Simulation summary

Task: estimate the BEEF-vdW, on RPBE's structures result for the (111) surface of MoPt3 in #221.
Answer: adsorption energy ΔE_H calculated with the BEEF-vdW functional -0.15 eV, adsorption energy ΔE_O calculated with the BEEF-vdW functional -1.19 eV and ΔE_H* − ΔE_O* from BEEF-vdW 1.04 eV